DFT results

| Formula | Method | H2 removal energy averaged over the entire H2 content [eV per molecule] | Theoretical gravimetric H2 release capacity [%] |
|---|---|---|---|
| α-LiAlH4 | r²SCAN | 0.49 | 10.62 |